Computed values

With HSE06, we obtain for DyY3N4 (Pm-3m) (remark: 4f levels left out) a calculated energy gap of 1.03 eV.
With r²SCAN, we obtain for the (100) Sc₅SiSe₄ surface (I4/m) (outermost layer Se, subsurface Sc and, on the other side, outermost layer ScSe, subsurface ScSi) an average surface energy of 0.80 J m-2 and a mean tensile surface stress τ (in-plane average) of 1.2 N/m.
Calculations on Li5VO4F (Cc) with r2SCAN+U yield a hole mass along the b-axis of 20 m_0, a hole effective mass along a* of 26 m_0 and a mh* along c of 46 m_0.
Calculations on SrCaMg2In2 (P-3m1) with r²SCAN yield an atomic volume of 29.1 Å^3/atom.